Simulation summary

rhombohedral Bi3SbS6 (R-3m, No. 166) | r²SCAN+rVV10 | magnetic moment 0.00 μB per formula unit
Mn5Rh (Cmmm) | PBEsol | magnetic moment 0.00 μB per formula unit
tetragonal Bi2O2S (I4/mmm, No. 139) | r2SCAN | magnetic moment 0.00 μB per formula unit
Mn2FePt9 (P-3m1) | HSE06 (remark: another spin order may be lower) | magnetic moment 15.63 μB per formula unit
orthorhombic CoPd2Ni5 (Immm, No. 71) | BEEF-vdW | magnetic moment 5.48 μB per formula unit
szomolnokite (FeSO4·H2O) (C2/c) | HSEsol (remark: in its own antiferromagnetic order) | magnetic moment 0.00 μB per formula unit
CaCoS2O8 (C2/m) | PBEsol (remark: other calculations of this phase find no net moment) | magnetic moment 3.0 μB per formula unit
tetragonal Zr5Ge3 (I4/mcm, No. 140) | r2SCAN | magnetic moment 0.00 μB per formula unit